formula; symmetry; method; remark; result
CrInAl2; I4/mmm; PBEsol+SOC; -; magnetic moment per atom 0.0 μ_B/atom
a-Hf0.64La0.36Ox; -; r2SCAN+rVV10; a learned potential made the glass; "phonon heat capacity Cv(500 K) in the harmonic approximation 0.331 kJ/(kg K); phonon heat capacity Cv(600 K) in the harmonic approximation 0.340 kJ/(kg K)"